formula	symmetry	functional	result
BaCaSn2O6	P4/mmm	LDA	unit cell volume 132.8 Å³; number of formula units Z 1
rhombohedral CuLiF2	R-3m	r²SCAN	conventional cell volume (hexagonal axes) 124.3 Å³; number of atoms in the cell 12
rhombohedral In3Ga2As5	R3m	r²SCAN	unit-cell volume (hexagonal axes) 786.1 Å³; number of formula units Z 3
triclinic CuTeF6	P-1	r²SCAN	conventional cell volume 115.4 Å³; number of atoms in the cell 8
monoclinic C9H3Cl2NO2S	C2/c	PET-OMAD-S+D3(BJ) (machine-learned potential)	volume of the conventional unit cell (144 atoms) 1801 Å³
cubic InCuRhMg	F-43m	r²SCAN	unit cell volume (Z = 4) 250.4 Å³
orthorhombic SnPdAg2	Pmmn	PBEsol	unit-cell volume 137.3 Å³; number of formula units Z 2
Sc6TaSbO2	Fm-3m	r2SCAN+rVV10	unit cell volume (40 atoms) 689.1 Å³
monoclinic SrNF	C2/m	r²SCAN	volume of the conventional unit cell (12 atoms) 190.4 Å³; volume per atom 15.87 Å³
cubic SnIrAs	F-43m	r²SCAN	cell volume V (12 atoms) 237.7 Å³
NaAlSiS4	I-4	HSE06	conventional cell volume 331.7 Å³; number of atoms in the cell 14
orthorhombic Mo5V	Cmmm	r²SCAN	conventional cell volume 182.9 Å³; number of formula units Z 2